DFT results

* BaIr2B2 (I4/mmm): r2SCAN unit cell volume (Z = 2) 178.1 Å³
* LiCd2GaSeS3 (Cm): MACE-MPA-0 (machine-learned potential) volume of the conventional unit cell (Z = 2) 388.9 Å³
* ZnHgSeTe (Pmm2): PET-MAD-S 1.6+D3(BJ) (machine-learned potential) volume of the unit cell 113.3 Å³, number of formula units Z 1, volume per atom 28.31 Å³
* NaCu5V2S8 (P-42m): r2SCAN unit-cell volume 338.1 Å³, number of atoms in the cell 16
* CdCl2-type CoCl2: r²SCAN+D4 unit-cell volume (hexagonal axes) 187.4 Å³, number of formula units Z 3
* ScZnIn2 (P4/mmm): PET-OMat-S (machine-learned potential) volume of the conventional unit cell (4 atoms) 83.24 Å³
* rock-salt CaSe (Fm-3m): LDA unit cell volume 194.2 Å³, number of formula units Z 4
* Ga2Al3N5 (Imm2): PET-OMat-S (machine-learned potential) unit cell volume 221.6 Å³, number of atoms in the cell 20, volume per atom 11.08 Å³
* Sc3SiS2 (Immm): r²SCAN+D3(BJ) unit cell volume (12 atoms) 220.3 Å³
* Ni4Cu3In3 (P2/m): HISS unit cell volume (10 atoms) 150.4 Å³
* Si3As4O12 (I-43d): r2SCAN unit cell volume 1088 Å³, number of formula units Z 4
* Hg3Zn3Se3TeS2 (P31m): r²SCAN+D3(BJ) unit-cell volume (12 atoms) 302.3 Å³